First-principles data

Q: What does r2SCAN+rVV10 give for Rb5AuBr4 (I4/mmm)?
A: The electron mass (in the ab plane) is 0.36 m_e.

Q: What does r2SCAN give for YScIn2 (Fm-3m)?
A: The energy of formation is -0.54 eV/atom.